Simulation summary

* Eu$_3$TaAs$_3$O in Pnma: r2SCAN+rVV10 unit cell volume 813.8 Å³, number of formula units Z 4
* ZrRu2Au in P4/mmm: r2SCAN meta-GGA unit cell volume 63.68 Å³, number of formula units Z 1
* Co$_3$Cu$_2$ in Immm: DFT-LDA unit cell volume (Z = 2) 103.6 Å³
* NpSe$_4$Br$_6$ in P$\bar{1}$: r2SCAN+rVV10 unit cell volume (Z = 1) 352.9 Å³, volume per atom 32.08 Å³
* Pt$_6$GaSb in Fm$\bar{3}$m: r2SCAN meta-GGA unit cell volume 504.1 Å³, number of formula units Z 4
* KPbVO$_4$ in Pnma: r2SCAN meta-GGA unit cell volume (Z = 4) 450.8 Å³
* TiTaNb3Te2Se6 in P63/mmc: DFT (PBEsol) unit cell volume 538.7 Å³, number of formula units Z 2
* dolomite CaMgC2O6 in R-3: PET-OMAD-S (machine-learned potential) unit cell volume (hexagonal axes, 30 atoms) 318.8 Å³, volume per atom 10.63 Å³
* SnZn$_5$Se$_5$Te in P3m1: r2SCAN meta-GGA unit cell volume 310.9 Å³, number of formula units Z 1
* Sr$_2$SeH$_2$ in I4/mmm: PET-OMat-S (machine-learned potential) unit cell volume (10 atoms) 205.4 Å³, volume per atom 20.54 Å³
* Pb2MgSnTe4 in R3m: HSE06 hybrid DFT unit cell volume (hexagonal axes) 764.9 Å³, number of formula units Z 3, volume per atom 31.87 Å³
* Zn$_5$Re$_2$N$_8$ in P$\bar{4}$: r2SCAN meta-GGA unit cell volume 191.7 Å³, number of formula units Z 1
* Ni$_6$Ir$_2$Ge in P$\bar{1}$: r2SCAN meta-GGA unit cell volume (18 atoms) 211.5 Å³
* La$_2$BiF$_2$Cl in P4mm: DFT (PBE) unit cell volume 139.4 Å³, number of formula units Z 1
* palmierite-type Ba$_3$P$_2$O$_8$: HSE06 hybrid DFT unit cell volume (hexagonal axes) 575.1 Å³, number of formula units Z 3
* Ag$_2$GaBO$_4$ in P$\bar{1}$: r2SCAN meta-GGA unit cell volume 379.2 Å³, number of formula units Z 4, volume per atom 11.85 Å³